Q: What does PBEsol+DMFT give for the orthorhombic SrRh₂B₂(010) surface [Fddd, no. 70] (9.3 Å film)?
A: The electronic heat capacity coefficient γ is 5.685 mJ/(mol K²).

Q: What does r²SCAN give for hexagonal NdPtSb [P6₃mc, no. 186] (remark: 4f levels left out)?
A: The energy above hull is 38 meV/atom, the states at Fermi level is 0.25 per eV per atom, the unenhanced Sommerfeld coefficient is 1.74 mJ/(mol K²), the density is 10.46 g/cm³ and the formation energy with spin-orbit coupling is -1.242 eV/atom.

Q: What does PBEsol give for double perovskite Ba₂ZnWO₆?
A: The lowest optical phonon at the zone centre (negative if imaginary) is 102.1 cm⁻¹, the mean linear thermal expansion coefficient at 300 K is 10.78 10⁻⁶/K, the mean Grüneisen parameter at 300 K is 1.803, the heat capacity at constant pressure at 300 K is 208.4 J/(mol K) and the entropy at 298.15 K is 247.5 J/(mol K).

Q: What does r²SCAN give for Ca₀.₅₉Zr₀.₂Ti₀.₁₆P₀.₀₅ metallic glass (remark: a learned potential made the glass; the alloy has partly unmixed)?
A: The states at Fermi level is 1.1 per eV per atom and the bare Sommerfeld coefficient is 3.1 ×10⁻⁴ k_B/K per atom.

Task: estimate the r2SCAN+rVV10 result for monoclinic La₆SiP₂Se₃ [C2/m, no. 12].
Answer: energy above hull 7 meV/atom, cohesive energy 5.72 eV/atom, states at Fermi level 0.34 per eV per atom, unenhanced Sommerfeld coefficient 9.6 mJ/(mol K²) and density 5.65 g/cm³

Q: What does PBEsol+DMFT give for VHg [R-3m] (remark: not the ground state)?
A: The electronic heat capacity coefficient γ is 27.16 mJ/(mol K²).

Q: What does r²SCAN give for tetragonal Sc₂Zn₂In [P4/mbm, no. 127]?
A: The energy above hull is 9 meV/atom, the cohesive energy is 3.14 eV/atom, the states at Fermi level is 0.55 per eV per atom, the unenhanced Sommerfeld coefficient is 6.45 mJ/(mol K²) and the density is 5.78 g/cm³.

Task: estimate the PBEsol+DMFT result for trigonal TaNb₆WC₄ [P3m1, no. 156] (-0.5% biaxial strain in the (0001) plane).
Answer: electronic heat capacity coefficient γ 7.55 mJ/(mol K²)

Task: estimate the r2SCAN+rVV10 result for monoclinic Ba₅YSe₆ [C2/m, no. 12].
Answer: energy above hull 26 meV/atom, cohesive energy 4.95 eV/atom, states at Fermi level 0.23 per eV per atom, unenhanced Sommerfeld coefficient 6.5 mJ/(mol K²) and density 5.19 g/cm³

Task: estimate the r²SCAN result for tetragonal MgMnPd₂ [I4/mmm, no. 139].
Answer: energy above hull 30 meV/atom, cohesive energy 3.89 eV/atom, states at Fermi level 0.27 per eV per atom, unenhanced Sommerfeld coefficient 2.56 mJ/(mol K²) and density 7.95 g/cm³

Q: What does PBEsol+DMFT give for monoclinic Ru₅Ge [P2/m, no. 10] (+1% uniaxial strain along [010])?
A: The electronic heat capacity coefficient γ is 18.126 mJ/(mol K²).

Q: What does r²SCAN give for hexagonal HfCoAl [P-62m, no. 189]?
A: The energy above hull is 11 meV/atom, the cohesive energy is 5.41 eV/atom, the states at Fermi level is 0.58 per eV per atom, the unenhanced Sommerfeld coefficient is 4.08 mJ/(mol K²), the density is 9.55 g/cm³ and the formation energy with spin-orbit coupling is -0.521 eV/atom.

Q: What does r2SCAN+rVV10 give for a-Ge₀.₃₈Sb₀.₀₆Te₀.₂₉Se₀.₂₇ (remark: a learned potential made the glass)?
A: The vibrational entropy at 300 K is 5.26 k_B per atom and the zero-point energy is 23.1 meV/atom.

Task: estimate the r²SCAN result for tetragonal CePu₄Co₃ [P4/mbm, no. 127].
Answer: energy above hull 92 meV/atom, cohesive energy 3.87 eV/atom, states at Fermi level 1.11 per eV per atom, unenhanced Sommerfeld coefficient 20.88 mJ/(mol K²), density 13.26 g/cm³ and formation energy with spin-orbit coupling -0.003 eV/atom

Task: estimate the r2SCAN+rVV10 result for a-C-Si-H-N (29 at.% Si, 26 at.% H and 9 at.% N, balance C, mass density 1.934 g cm⁻³) (remark: a learned potential made the glass).
Answer: vibrational entropy at 300 K 1.097 k_B per atom and zero-point energy 155 meV/atom

Task: estimate the PBEsol+DMFT result for the (100) surface of TbRu2P2 [I4/mmm] (4.0 Å film).
Answer: electronic heat capacity coefficient γ 8.900 mJ/(mol K²)

Task: estimate the r²SCAN result for monoclinic SrMg₃Ge₂ [C2/m, no. 12].
Answer: energy above hull 51 meV/atom, cohesive energy 2.89 eV/atom, states at Fermi level 0.29 per eV per atom, unenhanced Sommerfeld coefficient 4.14 mJ/(mol K²) and density 3.64 g/cm³

Q: What does r2SCAN+U give for MnGaF5 [C2/c]?
A: The vibrational entropy (50 K) is 15.4 J/(mol K), the vibrational entropy (100 K) is 51.8 J/(mol K), the vibrational entropy (200 K) is 121.8 J/(mol K), the vibrational entropy (298 K) is 176.4 J/(mol K), the vibrational entropy (600 K) is 287.0 J/(mol K) and the vibrational entropy (1000 K) is 373.8 J/(mol K).

Q: What does PBEsol+DMFT give for orthorhombic W₃Co₃Pt₂ [Pmm2, no. 25]?
A: The electronic heat capacity coefficient γ is 66.048 mJ/(mol K²).

Q: What does r²SCAN give for rhombohedral Mg₃Si₉B₃₆C [R3m, no. 160]?
A: The isochoric heat capacity (50 K) is 44 J/(mol K), the isochoric heat capacity (100 K) is 142 J/(mol K), the isochoric heat capacity (200 K) is 402 J/(mol K), the isochoric heat capacity (298 K) is 642 J/(mol K), the isochoric heat capacity (600 K) is 1004 J/(mol K) and the isochoric heat capacity (1000 K) is 1137 J/(mol K).

Task: estimate the r²SCAN result for AgMnCr4S8 [F-43m].
Answer: energy above hull 0.0 meV/atom, cohesive energy 4.07 eV/atom, states at Fermi level 0.34 per eV per atom, unenhanced Sommerfeld coefficient 11.3 mJ/(mol K²) and density 4.01 g/cm³

Task: estimate the r²SCAN result for FrK4F5 [C2/m].
Answer: isochoric heat capacity (50 K) 87 J/(mol K), isochoric heat capacity (100 K) 173 J/(mol K), isochoric heat capacity (200 K) 225 J/(mol K), isochoric heat capacity (298 K) 238 J/(mol K), isochoric heat capacity (600 K) 246 J/(mol K) and isochoric heat capacity (1000 K) 248 J/(mol K)

Task: estimate the r2SCAN, harmonic, at constant volume result for orthorhombic K₂Pd₃Te₄ [Fddd, no. 70] (element: K).
Answer: harmonic heat capacity at 298 K by r2SCAN 218.7 J/(mol K)

Task: estimate the r²SCAN result for orthorhombic Co₅PtAl₆ [Cmmm, no. 65].
Answer: energy above hull 6 meV/atom, cohesive energy 4.87 eV/atom, states at Fermi level 0.21 per eV per atom, unenhanced Sommerfeld coefficient 6.0 mJ/(mol K²), density 7.53 g/cm³ and formation energy with spin-orbit coupling -0.624 eV/atom